Simulation summary

Q: What does r²SCAN give for TiPt₆Al (P4/mmm, tetragonal)?
A: The mean Bader charge (Ti) is 1.70 e, the mean Bader charge (Pt) is -0.64 e and the mean Bader charge (Al) is 2.12 e.

Q: What does r2SCAN+rVV10 give for RhPBr₂ (P3m1, trigonal)?
A: The shear modulus is 19.2 GPa, the Young's modulus is 49.9 GPa, the Poisson ratio is 0.30, the density is 5.57 g/cm³, the hydrostatic bulk modulus is 37.8 GPa and the universal anisotropy index is 4.9.

Task: estimate the r²SCAN result for a (111)-oriented surface of MgCu2-type HfMo₂ (top layer Hf, then Mo).
Answer: work function 3.62 eV

Task: estimate the r²SCAN result for SrTiIr (P4/nmm, tetragonal).
Answer: lattice constant a 4.272 Å and lattice constant c 8.465 Å

Task: estimate the r²SCAN result for a film of IrGe on Si(001).
Answer: interface energy -0.13 J/m²

Q: What does r²SCAN give for InGeO₃ (P3̄1m, trigonal)?
A: The mean electron effective mass is 0.25 electron masses.

Q: What does r2SCAN+rVV10 give for the 1L-PdSe₂/Rh(111) interface (remark: the sheet didn't stay whole)?
A: The unrelaxed work of separation is 2.66 J/m², the spacing is 2.05 Å, the work function of the contact is 5.21 eV and the change of vacuum level on adding the sheet is 0.0784 eV.

Q: What does RPA+ on r2SCAN's orbitals give for interstitial O diffusion in orthorhombic yttrium fluoride (q=-2) (remark: this method missed its lab check)?
A: The migration barrier (within the (1 0 0) plane) is 1.02 eV.

Task: estimate the r2SCAN+rVV10 shifted to the HSE06 gap result for TlAgUS₃ (Cmcm, orthorhombic).
Answer: refractive index at 589 nm (along a) 3.34, refractive index at 589 nm (along b) 2.78 and refractive index at 589 nm (along c) 3.10

Task: estimate the GGA-PBEsol result for Ga₅N₂Sb₃ (Cm, monoclinic).
Answer: volume 20.3 Å³ per atom

Task: estimate the HSE result for the La_Zr–Sc_Hf complex in ordered Hf₀.₅Zr₀.₅O₂ (Pc, monoclinic) (modeled as an ordered alloy).
Answer: binding energy (positive if they attract) (La_Zr(0) + Sc_Hf(0) → La_Zr–Sc_Hf(0)) 1.00 eV and binding energy (positive if they attract) (La_Zr(-1) + Sc_Hf(-1) → La_Zr–Sc_Hf(-2)) -0.10 eV

Q: What does r2SCAN+rVV10 give for Y₃SbP (Pnma, orthorhombic)?
A: The field gradient Vzz (Sb) is -9.25 ×10²¹ V/m², the field gradient's asymmetry (Sb) is 0.50, the quadrupole coupling size (Sb) is 121 MHz, the highest NQR line (Sb) is 34.9 MHz, the field gradient Vzz (P) is 2.44 ×10²¹ V/m² and the field gradient's asymmetry (P) is 0.52.

Q: What does r²SCAN give for Y₂Mg₂Ag (I4/mmm, tetragonal)?
A: The field gradient Vzz (Ag) is 1.44 ×10²¹ V/m² and the field gradient's asymmetry (Ag) is 0.00.

Task: estimate the PBEsol+DMFT at 600 K with a fixed double counting, paramagnetic result for Mg5Rh6Sb (Immm).
Answer: paramagnet's gap by DMFT 0.0 eV, mass enhancement by DMFT 1.14, electronic heat capacity coefficient γ by DMFT, per formula unit 10.6 mJ/(mol K²), largest instantaneous local moment along one axis by DMFT 1.04 μB and paramagnet's largest lasting local moment along one axis by DMFT 0.05 μB

Task: estimate the r2SCAN+rVV10 with HSE06 band edges result for P-3m1 AgScSe2(10-12) on P41212 TeO2(100).
Answer: valence offset (film less substrate) 2.52 eV and conduction offset (film less substrate) -0.256 eV

Task: estimate the r²SCAN result for La₂OS₂ (P2₁/c, monoclinic) (evaluated at temperature T = 300 K).
Answer: cubic forces at classical thermal displacements percent of harmonic 15, four phonon percent of heat carrying phonons scattering 3 and tunnelling percent of conductivity 7

Task: estimate the r2SCAN+U result for RbAcCoO₄ (P2₁/m, monoclinic).
Answer: electron density of states mass 23 m_e, effective density of conduction states at 300 K 2.7e+21 per cm³, distance to the next conduction band of its spin 0.00 eV, hole mass 47 m_e, hole density of states mass 25 m_e and effective density of valence states at 300 K 3.1e+21 per cm³

Task: estimate the r2SCAN+rVV10 result for Ag3TcCl7 (Cm).
Answer: energy above hull 59 meV/atom, cohesive energy 3.11 eV/atom and density 4.38 g/cm³

Q: What does r²SCAN give for ZrRh2Pd (P4/mmm)?
A: The permittivity at 633 nm (ε1) is 10 and the permittivity at 633 nm (ε2) is 17.

Q: What does r²SCAN give for Fe₆Ge₂B (P6̄2m, hexagonal)?
A: The largest atomic moment is 2.51 μB, the magnetisation is 1.56 T, the size of the spin polarisation at Fermi level is 72 % and the lead of parallel spins over the best other order is 38 meV per magnetic atom.

Task: estimate the HSE06 + spin-orbit coupling result for electrons in CaO2 (C2/c).
Answer: Seebeck coefficient at 600 K (doping 1e+18 per cm³) -818 μV/K, Seebeck coefficient at 600 K (doping 1e+19 per cm³) -620 μV/K, Seebeck coefficient at 600 K (doping 1e+20 per cm³) -422 μV/K and Seebeck coefficient at 600 K (doping 1e+21 per cm³) -224 μV/K

Q: What does r²SCAN give for CoNi9Sb2 (P4/mmm)?
A: The field gradient Vzz (Co) is -6.27 ×10²¹ V/m², the field gradient's asymmetry (Co) is 0.00, the quadrupole coupling size (Co) is 63.7 MHz, the highest NQR line (Co) is 13.6 MHz, the field gradient Vzz (Sb) is 2.26 ×10²¹ V/m² and the field gradient's asymmetry (Sb) is 0.00.

Q: What does r²SCAN give for K₃NiH₅ (P4/mbm, tetragonal)?
A: The electron density of states mass is 2.2 m_e, the effective density of conduction states at 300 K is 8.1e+19 per cm³, the distance to the next conduction band is 0.00 eV, the hole mass is 29 m_e, the hole density of states mass is 28 m_e and the effective density of valence states at 300 K is 3.7e+21 per cm³.

Q: What does r²SCAN give for Sr₂RhIr₃Si₄ (P4̄m2, tetragonal)?
A: The wavelength (dip in reflectance) is 480 nm and the reflectance (dip in reflectance) is 45 %.